TiV<sub>3</sub>In<sub>2</sub>C<sub>2</sub> (space group No. 156) / r²SCAN+D3(BJ) / volume of the unit cell (Z = 1) 107.2 Å³
InGaAl2O6 (space group Cm) / r2SCAN meta-GGA / volume of the conventional unit cell 215.0 Å³ / number of atoms in the cell 20
LuZnGa<sub>5</sub> (space group No. 123) / HSE06 hybrid DFT / cell volume V 131.3 Å³ / number of atoms in the cell 7
CdBe<sub>3</sub>S<sub>3</sub>Se (space group No. 38) / r2SCAN meta-GGA / conventional cell volume 285.3 Å³ / number of formula units Z 2
TiZrSnSiO<sub>8</sub> (space group No. 2) / rigid-ion Morse (force field) / unit cell volume 130.0 Å³ / number of formula units Z 1
Ta<sub>2</sub>Co<sub>2</sub>GaSb (space group No. 26) / r²SCAN+rVV10 / volume of the unit cell 182.4 Å³ / number of atoms in the cell 12
MgYAuGa (space group No. 216) / HSE06 hybrid DFT / volume of the unit cell (16 atoms) 327.8 Å³ / volume per atom 20.49 Å³
IrPbTe4 (space group P2/m) / rVV10 / unit-cell volume 177.8 Å³ / number of formula units Z 1
GeSi<sub>4</sub>C<sub>5</sub> (space group No. 82) / DFT (PBEsol) / unit cell volume 212.9 Å³ / number of formula units Z 2 / volume per atom 10.64 Å³
Sr<sub>3</sub>ScZr<sub>2</sub>As<sub>6</sub> (space group No. 12) / r²SCAN+rVV10 / volume of the conventional unit cell 596.6 Å³ / number of formula units Z 2
B2 rubidium bromide / r²SCAN+SOC / cell volume V (Z = 1) 70.35 Å³ / volume per atom 35.18 Å³
K3TeF (space group Pm-3m) / AM05 / volume of the unit cell (5 atoms) 146.2 Å³